First-principles data

r2SCAN predicts that digallium triselenide (Ga2Se3) (space group I41md) (under biaxial strain of -1.2% in the (001) plane) has an ε⊥ (normal to the (001) plane) of 0.534 %.
HSE06 gives K2HgSnSe4 (space group I-42m) (+1.5% biaxial strain in the (001) plane) an ε⊥ (normal to the (001) plane) of -0.282 %.
r2SCAN gives LaHg3Al intermetallic (space group I4mm) (under biaxial strain of -1% in the (001) plane) an ε⊥ (normal to the (001) plane) of 1.097 %.